First-principles data

1. PdO2F2 (space group P-1, no. 2): r2SCAN+D3(BJ) conventional cell volume (Z = 2) 123.8 Å³
2. AgCu2GaTe4 (space group I-42m, no. 121): PBEsol unit cell volume (Z = 2) 428.9 Å³, volume per atom 26.81 Å³
3. Ca5Sn3 (space group I4/mcm, no. 140): PBE conventional cell volume 1031 Å³, number of atoms in the cell 32, volume per atom 32.21 Å³
4. InGaTe2 (space group P3m1, no. 156): rVV10 unit cell volume 273.9 Å³, number of formula units Z 2, volume per atom 34.24 Å³
5. Fe5Pt3 (space group I-4m2, no. 119): MEAM (force field) unit cell volume 208.1 Å³, number of atoms in the cell 16
6. monoclinic In2Ge2O7: PBEsol+D3(BJ) unit cell volume (Z = 2) 286.9 Å³, volume per atom 13.04 Å³
7. fcc Nb: PBEsol conventional cell volume 72.39 Å³, number of atoms in the cell 4
8. Cs2KInH4 (space group Cm, no. 8): SevenNet-0 (machine-learned potential) cell volume 449.2 Å³, number of formula units Z 2
9. ZnCl2 (space group Pnnm, no. 58): PET-MAD-S 1.6 (machine-learned potential) unit cell volume 125.5 Å³, number of formula units Z 2, volume per atom 20.91 Å³
10. CsNi2F8 (space group P2/m): r2SCAN+U conventional cell volume (11 atoms) 178.2 Å³
11. HgGa2 (space group Fm-3m, no. 225): PBEsol volume of the conventional unit cell 261.2 Å³, number of formula units Z 4, volume per atom 21.77 Å³
12. CrMoO3 (space group R-3, no. 148): r2SCANh volume of the conventional unit cell (hexagonal axes) 311.4 Å³, number of formula units Z 6
13. PtGe2 (space group Pnnm, no. 58): optB86b-vdW unit cell volume (Z = 2) 107.3 Å³, volume per atom 17.88 Å³
14. SnSi7C2Ge6 (space group Imm2, no. 44): MACE-MPA-0 (machine-learned potential) conventional cell volume 617.0 Å³, number of formula units Z 2
15. Ni2AuAl5 (space group P2): PBEsol cell volume 111.6 Å³, number of formula units Z 1
16. Pt4SiH2 (space group Cmmm, no. 65): PBEsol unit cell volume 162.7 Å³, number of formula units Z 2, volume per atom 11.62 Å³
17. PtNiGe2 (space group Pmn21, no. 31): MACE-MPA-0 (machine-learned potential) unit cell volume 123.6 Å³, number of atoms in the cell 8
18. NaClF2 (space group P63/mmc, no. 194): HSE06 cell volume (8 atoms) 137.4 Å³, volume per atom 17.18 Å³
19. thenardite (Na2SO4): r2SCAN volume of the unit cell 698.9 Å³, number of formula units Z 8, volume per atom 12.48 Å³
20. LiIrAl2 (space group Fm-3m, no. 225): LDA unit cell volume 210.9 Å³, number of atoms in the cell 16
21. Bi2Sb2SeTe5 (space group Imm2, no. 44): PBEsol unit cell volume 612.6 Å³, number of atoms in the cell 20
22. In5GaTeSe5 (space group Cm): HSE06+D3 unit-cell volume (24 atoms) 730.6 Å³, volume per atom 30.44 Å³
23. HgMg3S2Te2 (space group P3m1): PBEsol volume of the unit cell 223.8 Å³, number of atoms in the cell 8, volume per atom 27.98 Å³
24. CuTa2WS6 (space group P6322, no. 182): PBE cell volume V 354.0 Å³, number of atoms in the cell 20
25. Ba3ZrHf2O9 (space group P4/mmm): PBE unit cell volume (Z = 1) 223.0 Å³
26. BaFeCl4 (space group I4122): r2SCAN+U+rVV10 cell volume (Z = 4) 769.0 Å³
27. Sc2Ga2SiO8 (space group C2/m, no. 12): MACE-MPA-0 (machine-learned potential) unit cell volume (26 atoms) 308.8 Å³
28. ordered In0.5Al0.5N (space group P3m1, no. 156): PBE+D3 unit cell volume 52.05 Å³, number of atoms in the cell 4
29. SmNd (space group P63/mmc): PBEsol cell volume V 129.0 Å³, number of atoms in the cell 4
30. La2S2Te (space group Immm, no. 71): r2SCAN unit cell volume 362.1 Å³, number of formula units Z 2
31. α-Sn (space group Fd-3m, no. 227): r2SCAN unit cell volume (8 atoms) 283.1 Å³
32. In5GaN4As2 (space group P1, no. 1): HSE06 unit cell volume 216.8 Å³, number of formula units Z 1